[r2SCAN meta-GGA] CuInO(PO4) [Pnma], T/K = 300: third- to second-order force ratio F_3/F_2 in percent at classical thermal displacements = 14
[r2SCAN meta-GGA] Fe2Rh3Ir5 [C2/m]: PDOS(E_F) of iron 3d orbitals per eV per atom of Fe = 0.58, PDOS(E_F) of rhodium 4d orbitals per eV per atom of Rh = 0.85, PDOS(E_F) of iridium 5d orbitals per eV per atom of Ir = 0.78
[r2SCAN meta-GGA] ScCu2Ga2 [Immm]: PDOS(E_F) of scandium 3d orbitals per eV per atom of Sc = 0.68, PDOS(E_F) of copper 3d orbitals per eV per atom of Cu = 0.10, PDOS(E_F) of gallium 4s orbitals per eV per atom of Ga = 0.036, PDOS(E_F) of gallium 4p orbitals per eV per atom of Ga = 0.27
[r2SCAN meta-GGA] Pt4Cu [I4/m]: average volume per atom = 14.6 Å³ per atom
[r2SCAN meta-GGA] YScO2(O2) [Cm]: one-dimensional rms displacement of Y atoms at 298 K = 0.061 Å, one-dimensional rms displacement of Sc atoms at 298 K = 0.065 Å, one-dimensional rms displacement of O atoms at 298 K = 0.074 Å
[r2SCAN+rVV10] Zn2Sn2SbAs3 [C2], T/K = 300: single-grain lattice thermal conductivity κ_l (a axis, 100 nm grain) = 5.2 W/(m K), lattice contribution to the thermal conductivity along b within one grain of size 100 nm = 5.2 W/(m K), c-axis lattice thermal conductivity of a single 100 nm grain = 5.3 W/(m K)
[r2SCAN+rVV10] Mo3S2Se4 [P-3m1]: lowest q = 0 optical phonon frequency ν_opt (minus sign if imaginary) = 19.26 cm^-1
[r2SCAN meta-GGA] InGa2P3 [C2/m]: heat of formation = -0.31 eV/atom
[r2SCAN+SOC] Ba2MgF6 [I4/mmm], holes (remark: The holes are so heavy that they may hop rather than move in bands, which the calculation assumes): 600 K Seebeck coefficient when doped to 1e+18 carriers per cubic centimeter = 867 μV/K, 600 K Seebeck coefficient when doped to 1e+19 carriers per cubic centimeter = 669 μV/K, 600 K Seebeck coefficient when doped to 1e+20 carriers per cubic centimeter = 470 μV/K, 600 K Seebeck coefficient when doped to 1e+21 carriers per cubic centimeter = 271 μV/K
[r2SCAN meta-GGA] stillwellite-type BaBPO5: avg. Bader charge (Ba) = 1.71 e, avg. Bader charge (B) = 2.45 e, avg. Bader charge (P) = 3.87 e, avg. Bader charge (O) = -1.60 e
[r2SCAN meta-GGA] Na2PtSe2 [Cmc21], +2.4% uniaxial strain along [010]: lowest q = 0 optical phonon frequency ν_opt (minus sign if imaginary) = 21.17 cm^-1
[r2SCAN+rVV10] Fr2KGaCl6 [Fm-3m]: number of 3p electrons per potassium atom in filled states = 6.0, potassium 3p band centre (filled states only, valence band top at zero) = -11.30 eV, number of 4s electrons per gallium atom in filled states = 0.9, gallium 4s band centre (filled states only, valence band top at zero) = -7.01 eV, number of 4p electrons per gallium atom in filled states = 1.6, number of 3p electrons per chlorine atom in filled states = 5.6
[r2SCAN+SOC] MgCd2O3 [P-3m1], free carriers (electrons): 300 K Seebeck coefficient when doped to 1e+18 carriers per cubic centimeter = -295 μV/K, 300 K Seebeck coefficient when doped to 1e+19 carriers per cubic centimeter = -122 μV/K, 300 K Seebeck coefficient when doped to 1e+20 carriers per cubic centimeter = -32 μV/K
[r2SCAN meta-GGA] ScCr6Ge6 [Amm2], (0 1 1) face, terminated by 2 Ge, with Sc beneath: electron work function = 4.02 eV
[DD-RSH-CAM] tetragonal BaTiO3 [P4mm], Ni on Ba's site (remark: further charges may be stable; By its imaginary polar vibration the perfect crystal would distort at 0 K, and these numbers are for the undistorted form): average phonon energy for electron capture in charge state +1 = 68 meV, classical barrier height E_b for radiationless electron capture at defect charge +1 = 0.73 eV
[r2SCAN+rVV10] GaPO4(0001) deposited on Sr3P2O8(0001): W_sep = 1.33 J/m², shortest film–substrate distance = 1.88 Å, interface dipole = 3.62 eV
[r2SCAN meta-GGA] CaCd2P2 [P-3m1], (10-11) surface, ending in Cd over P: surface energy γ = 0.54 J/m²
[r2SCAN+rVV10] Pd3Te4 [R-3m]: G = 25.4 GPa, elastic modulus = 67.3 GPa, Poisson's ratio ν = 0.33, ρ = 8.46 g/cm³, bulk modulus = 61.6 GPa, universal anisotropy factor A_U = 1.4
[r2SCAN meta-GGA] BaAg3In2 [Cmcm]: average Bader volume per Ba atom = 30.2 Å^3, average Bader volume per Ag atom = 25.1 Å^3, average Bader volume per In atom = 24.0 Å^3
[HSE06 hybrid DFT] HfZrCu3 [Cmcm]: density of electronic states g(E) within roughly 0.2 eV on either side of the Fermi level = 0.517 states/eV per atom
[r2SCAN meta-GGA] ScZr5Ir6 [C2/m]: minimum scandium–iridium bond distance d_min = 2.74 Å, minimum zirconium–iridium bond distance d_min = 2.74 Å
[DFT-LDA] Zn2CdSe2Te [Cmc21]: electron effective mass = 0.08 m_e
[WC] TiVCSi [P-3m1]: calculated band gap E_g = 0.00 eV
[r2SCAN+rVV10] CeTh3C4 [P4/mmm]: average volume per atom = 18.7 Å³ per atom
[r2SCAN meta-GGA] ZrCrSi [Pnma]: rms displacement of Zr along the a axis at 298 K = 0.061 Å, rms vibrational amplitude of Zr in the b direction at 298 K = 0.063 Å, rms displacement of Zr along c at 298 K = 0.061 Å, rms displacement of Cr along the a axis at 298 K = 0.069 Å, rms vibrational amplitude of Cr in the b direction at 298 K = 0.087 Å, rms displacement of Cr along c at 298 K = 0.063 Å
[r2SCAN meta-GGA] Sc4Pd2CuGa [R-3m]: G = 41.7 GPa, elastic modulus = 111 GPa, Poisson's ratio ν = 0.33, ρ = 6.09 g/cm³, bulk modulus = 105 GPa, universal anisotropy factor A_U = 0.28
[r2SCAN meta-GGA] Hf3Cu2Ga4 [Cm]: number of 5d electrons per hafnium atom in filled states = 3.1, centroid of the occupied Hf 5d PDOS (E_F = 0) = -2.25 eV, number of 3d electrons per copper atom in filled states = 9.6, centroid of the occupied Cu 3d PDOS (E_F = 0) = -3.58 eV, number of 4s electrons per gallium atom in filled states = 1.0, centroid of the occupied Ga 4s PDOS (E_F = 0) = -7.31 eV
[r2SCAN meta-GGA] SnSiP3 [Pnma] (remark: metallic, and in good metals electrons carry most of the heat): Pugh's ductility index (B/G) = 1.64, v_l = 5.51 km s⁻¹, S-wave velocity V_S = 3.20 km s⁻¹, average sound velocity = 3.55 km s⁻¹, T_D = 381 K, κ_min = 0.86 W/(m K)
[r2SCAN+rVV10] TlGdTe2 [R-3m]: minimum gadolinium–tellurium bond distance d_min = 3.11 Å, minimum thallium–tellurium bond distance d_min = 3.44 Å
[r2SCAN meta-GGA] 4H-SiC, complex of a B dopant on a C site and a Sc dopant on a Si site (remark: B_C–Sc_Si can rearrange into a lower defect): lowest calculated energy vs. the NN pair (charge -2, separation 3.15 Å) = -1.19 eV, lowest calculated energy vs. the NN pair (charge -2, separation 3.61 Å) = -0.86 eV, lowest calculated energy vs. the NN pair (charge -2, separation 4.4 Å) = -0.79 eV
[r2SCAN+rVV10 with HSE06 band edges] AsS2 [P21], P dopant on a S site, at (0.4, 0.82, 0.25), Wyckoff 2a (remark: further charges may be stable): zero-phonon energy for electron capture at a centre of charge 0 = 1.37 eV, Franck–Condon shift for electron capture at charge 0 = 0.60 eV, average phonon energy for electron capture in charge state 0 = 21 meV, lower limit on the Huang–Rhys factor for electron capture by a center of charge 0 = 28.7, classical barrier height E_b for radiationless electron capture at defect charge 0 = 0.25 eV, vertical emission energy for radiative electron capture by the 0 state = 0.77 eV
[r2SCAN meta-GGA] Mg2SnGeP4 [I-4], excess electron self-trapped as a small polaron (remark: no self-trapped carrier was found): polaron self-trapping energy = 0.00 eV